DFT results

r²SCAN+D4 gives Cs2K2H3Br in Pmmm a volume of the unit cell (Z = 1) of 265.5 Å³.
revPBE+D3 predicts that CdI2-type CoI2 (remark: D3 may have made this false) has a volume of the unit cell of 81.57 Å³ and a number of formula units Z of 1.
r²SCAN+rVV10 predicts that MgCd4Se5 in I-4 has a volume of the unit cell of 557.6 Å³ and a number of formula units Z of 2.
HSE06 gives theta-Al2Cu a volume of the unit cell (Z = 4) of 177.1 Å³ and a volume per atom of 14.76 Å³.
MS2 gives sylvanite (AgAuTe4) a volume of the unit cell (12 atoms) of 327.0 Å³.
r2SCAN gives TaW2Mo2 in R-3m a volume of the unit cell (hexagonal axes, Z = 3) of 242.3 Å³ and a volume per atom of 16.16 Å³.
PET-OMat-S (machine-learned potential) predicts that In5AlP4As2 in P3m1 has a volume of the unit cell of 317.4 Å³ and a number of formula units Z of 1.
SevenNet-0 (machine-learned potential) predicts that Cu3Al in Pmmm has a volume of the unit cell of 49.91 Å³, a number of formula units Z of 1 and a volume per atom of 12.48 Å³.
rVV10 gives Nb2WReTe8 in Pmm2 a volume of the unit cell of 326.9 Å³, a number of formula units Z of 1 and a volume per atom of 27.24 Å³.
r2SCAN predicts that BaRhGe in P4/nmm has a volume of the unit cell (6 atoms) of 176.9 Å³.
r2SCAN predicts that Ti8O15 in Cmm2 has a volume of the unit cell (Z = 2) of 545.1 Å³ and a volume per atom of 11.85 Å³.
r²SCAN+rVV10 gives Pb2SnAt6 in C2/m a volume of the unit cell (Z = 2) of 790.7 Å³.
EAM (force field) predicts that Ta2WFe in P4/mmm has a volume of the unit cell (Z = 1) of 61.63 Å³ and a volume per atom of 15.41 Å³.
GFN1-xTB (tight binding) gives B4AsP3 in Cm a volume of the unit cell (Z = 2) of 196.2 Å³ and a volume per atom of 12.26 Å³.
r2SCAN gives orthorhombic KSCN a volume of the unit cell (Z = 4) of 335.5 Å³.
PBEsol gives TiNbRu2 in Fm-3m a volume of the unit cell (16 atoms) of 237.3 Å³.